Computed values

| formula | method | remark | result |
|---|---|---|---|
| amorphous In67Al33 oxide | r2SCAN+rVV10 | a learned potential made the glass; this method failed its lab check; its conductivities tend to be low | Allen-Feldman thermal conductivity at 100 K 0.412 W/m-K; Allen-Feldman thermal conductivity at 150 K 0.554 W/m-K; Allen-Feldman thermal conductivity at 200 K 0.655 W/m-K; Allen-Feldman thermal conductivity at 250 K 0.726 W/m-K; Allen-Feldman thermal conductivity at 400 K 0.839 W/m-K; Allen-Feldman thermal conductivity at 500 K 0.874 W/m-K |
| amorphous C62H21Si17 at 2.788 g/cm³ | r2SCAN+rVV10 | a learned potential made the glass; the glass is under strong stress; this method failed its lab check; its conductivities tend to be low | Allen-Feldman thermal conductivity at 600 K 1.63 W/m-K |
| amorphous Hf59Nb23Al18 oxide | r2SCAN+rVV10 | a learned potential made the glass; this method failed its lab check; its conductivities tend to be low | Allen-Feldman thermal conductivity at 100 K 0.388 W/m-K; Allen-Feldman thermal conductivity at 150 K 0.554 W/m-K; Allen-Feldman thermal conductivity at 200 K 0.684 W/m-K; Allen-Feldman thermal conductivity at 250 K 0.781 W/m-K; Allen-Feldman thermal conductivity at 400 K 0.944 W/m-K; Allen-Feldman thermal conductivity at 500 K 0.997 W/m-K |
| amorphous Ta52Sc26Hf17Si5 oxide | r2SCAN+rVV10 | a learned potential made the glass; this method failed its lab check; its conductivities tend to be low | Allen-Feldman thermal conductivity at 600 K 0.936 W/m-K |
| amorphous Al66Si34 oxide | r2SCAN+rVV10 | a learned potential made the glass; this method failed its lab check; its conductivities tend to be low | Allen-Feldman thermal conductivity at 100 K 0.495 W/m-K; Allen-Feldman thermal conductivity at 150 K 0.754 W/m-K; Allen-Feldman thermal conductivity at 200 K 0.948 W/m-K; Allen-Feldman thermal conductivity at 250 K 1.09 W/m-K; Allen-Feldman thermal conductivity at 400 K 1.34 W/m-K; Allen-Feldman thermal conductivity at 500 K 1.42 W/m-K |
| amorphous La45Te55 oxide | r2SCAN+rVV10 | a learned potential made the glass; this method failed its lab check; its conductivities tend to be low | Allen-Feldman thermal conductivity at 100 K 0.312 W/m-K; Allen-Feldman thermal conductivity at 150 K 0.388 W/m-K; Allen-Feldman thermal conductivity at 200 K 0.438 W/m-K; Allen-Feldman thermal conductivity at 250 K 0.473 W/m-K; Allen-Feldman thermal conductivity at 400 K 0.527 W/m-K; Allen-Feldman thermal conductivity at 500 K 0.544 W/m-K |
| amorphous Hf74Ti14La12 oxide | r2SCAN+rVV10 | a learned potential made the glass; this method failed its lab check; its conductivities tend to be low | Allen-Feldman thermal conductivity at 100 K 0.396 W/m-K; Allen-Feldman thermal conductivity at 150 K 0.547 W/m-K; Allen-Feldman thermal conductivity at 200 K 0.663 W/m-K; Allen-Feldman thermal conductivity at 250 K 0.747 W/m-K; Allen-Feldman thermal conductivity at 400 K 0.882 W/m-K; Allen-Feldman thermal conductivity at 500 K 0.924 W/m-K |